BaB2SiSe6 (No. 1) by DFT-PBEsol -> cell volume 219.3 Å³, number of formula units Z 1
GeSi4 (No. 166) by DFT-r2SCAN -> unit-cell volume (hexagonal axes) 618.4 Å³, number of atoms in the cell 30, volume per atom 20.61 Å³